DFT results

crystal	symmetry	method	result
NaFeSe2	C2/c	r²SCAN	me* at 2° from c 3.1 m_0; effective mass of electrons along the crystallographic b axis 6.0 m_0; electron eff. mass (2° off the (100) normal) 9.7 m_0
BaY2Si2O7F2	P-1	r²SCAN	me* at 24° from the (010) plane normal 0.67 m_0; electron effective mass at 25° from the a axis 1.2 m_0; electron effective mass at 7° from c* 3.0 m_0
Rb2LiPbF6	R-3m	r²SCAN	me* in the ab plane 1.6 m_0
C11H14ClN3O2S	P-1	r²SCAN+rVV10	effective mass of electrons along the crystallographic b axis 4.3 m_0
ZnNiPdF6	P-31c	r²SCAN+U	me* in the ab plane 3.6 m_0; me* along c 2.2 m_0
ordered Hf0.5Zr0.5NI	Pmm2	r²SCAN+rVV10	effective mass of electrons along the crystallographic b axis 0.30 m_0; effective mass of electrons along the crystallographic a axis 0.32 m_0
CsAsTeO6	P312	r²SCAN	me* in the ab plane 0.45 m_0; me* along c 0.97 m_0
CsRu(SO4)2	R-3	r²SCAN	me* in the ab plane 26 m_0